DFT results

a model fitted to full electron-phonon transport (PBEsol, on bands fitted to HSE06's, with spin-orbit coupling) predicts that MoSe2 in R3m, #160 (remark: not converged) has a peak directionally averaged thermoelectric power factor for electrons, predicted by a model fit to full matrix elements of 43 μW/(cm K²).